First-principles data

trigonal Ga₃InP₂As₂ (P3m1, No. 156) | PBEsol | volume of the unit cell 181.4 Å³ | number of formula units Z 1
triclinic Cd₆S₅Se (P1, No. 1) | PBEsol | unit-cell volume 304.5 Å³ | number of formula units Z 1 | volume per atom 25.37 Å³
triclinic VCoI₅ (P1̄, No. 2) | r²SCAN+U+rVV10 | unit cell volume 468.9 Å³ | number of formula units Z 2
orthorhombic Cu₂NiCo₂ (Imm2, No. 44) | EAM (force field) | volume of the unit cell 113.2 Å³ | number of formula units Z 2 | volume per atom 11.32 Å³
hexagonal CuNiSr₂P₂ (P6̄m2, No. 187) | r²SCAN+rVV10 | unit cell volume (6 atoms) 120.1 Å³
rhombohedral NbZr₂HfO₈ (R3̄m, No. 166) | PET-OMat-S (machine-learned potential) | unit-cell volume (hexagonal axes, Z = 3) 394.9 Å³
Rb2ReI2Br4 (I4/m) | r²SCAN+rVV10 | unit cell volume 620.5 Å³ | number of atoms in the cell 18
rhombohedral GaScO₃ (R32, No. 155) | MACE-MPA-0 (machine-learned potential) | conventional cell volume (hexagonal axes, 30 atoms) 329.7 Å³ | volume per atom 10.99 Å³
rhombohedral Ti₅CN₃ (R3, No. 146) | PBEsol | cell volume (hexagonal axes) 1973 Å³ | number of formula units Z 21
tetragonal PbAu₄ (I4/m, No. 87) | PBEsol | volume of the conventional unit cell 194.1 Å³ | number of formula units Z 2
monoclinic Cu₂BeGeS₄ (C2, No. 5) | PET-MAD-S 1.6 (machine-learned potential) | cell volume V (16 atoms) 274.1 Å³
tetragonal HgI₄ (P4̄m2, No. 115) | r²SCAN | conventional cell volume 230.0 Å³ | number of formula units Z 1
monoclinic LuH₂S₂Cl (P2₁/m, No. 11) | AM05 | cell volume V (Z = 2) 210.3 Å³ | volume per atom 17.52 Å³
orthorhombic InAuPdPt (Pmm2, No. 25) | vdW-DF2 (remark: doubtful: it relaxed to a cell whose proportions differ from the given one's by over 8%) | volume of the conventional unit cell (4 atoms) 78.09 Å³
tetragonal Ti₂Na₂Sb₂O (I4/mmm, No. 139) | vdW-DF-cx | unit cell volume 281.8 Å³ | number of atoms in the cell 14 | volume per atom 20.13 Å³
triclinic HgZnCd₄Se₆ (P1, No. 1) | r²SCAN | unit cell volume 334.0 Å³ | number of atoms in the cell 12